Task: estimate the mBEEF result for IrAgCo4 [No. 123].
Answer: electronic density of states near the Fermi level (within about 0.2 eV) 0.895 states/eV per atom, electron spin polarization in an energy window around EF -41.88 % and largest atomic spin magnetic moment 1.934 μB

Task: estimate the r²SCAN+SOC result for VNbO4 [No. 14].
Answer: net spin magnetization 0.35 T

Task: estimate the r2SCAN result for Hf3Fe2MnSb6 [No. 162].
Answer: formation energy -0.1 eV atom⁻¹

Task: estimate the r²SCAN+rVV10 with HSE06 band edges result for ZrNCl on phosphorene.
Answer: CBO (ZrNCl − phosphorene) -0.699 eV

Task: estimate the PBEsol result for the Zn_{Al} defect (site 2 of 4) in Al4Pt2WTi [No. 25] (site fraction 1/16).
Answer: electronic density of states near the Fermi level (within about 0.4 eV) 0.556 states/eV per atom

Task: estimate the HSE06 result for BaCuPF [P4/nmm] (on the lattice of BaMnPF).
Answer: electronic density of states near the Fermi level (within about 0.2 eV) 0.321 states/eV per atom

Q: What does r2SCAN give for SrMgAgAl2 [Imm2]?
A: The bulk modulus B0 is 53 GPa.

Q: What does r2SCAN give for Ru5Nb2B2Sb [No. 127]?
A: The density of states at the Fermi energy is 0.19 per eV per atom.

Q: What does r2SCAN give for CuMnCaAs2 [No. 119]?
A: The mean atoms-in-molecules (AIM) basin volume for Ca is 14.6 Å^3, the mean atoms-in-molecules (AIM) basin volume for Mn is 12.8 Å^3, the mean atoms-in-molecules (AIM) basin volume for Cu is 14.3 Å^3 and the mean atoms-in-molecules (AIM) basin volume for As is 27.2 Å^3.

Q: What does r²SCAN+SOC give for Hf3ZrCN3 [Immm]?
A: The formation energy is -1.7 eV atom⁻¹.

Q: What does r2SCAN give for Sc2SeS2 [Immm]?
A: The modulus of rigidity is 38 GPa and the modulus of elasticity is 94 GPa.

Task: estimate the r2SCAN result for RhNiYB2C [No. 119].
Answer: C11 315 GPa, C12 155 GPa, C13 151 GPa, C33 339 GPa, C44 61.9 GPa and C66 166 GPa